Calculated properties

Q: What does r2SCAN give for CaPt3Si (I4mm)?
A: The energy above hull is 0.0 meV/atom, the cohesive energy is 5.77 eV/atom, the states at Fermi level is 0.21 per eV per atom, the unenhanced Sommerfeld coefficient is 2.50 mJ/(mol K²), the density is 12.21 g/cm³ and the formation energy with spin-orbit coupling is -0.979 eV/atom.

Task: estimate the PET-OMAD-S (machine-learned potential) result for Ga2STe2 (Imm2).
Answer: lowest optical phonon at the zone centre (negative if imaginary) 60.33 cm⁻¹, mean linear thermal expansion coefficient at 300 K 12.82 10⁻⁶/K, mean Grüneisen parameter at 300 K 0.605, heat capacity at constant pressure at 300 K 118.65 J/(mol K) and entropy at 298.15 K 196.05 J/(mol K)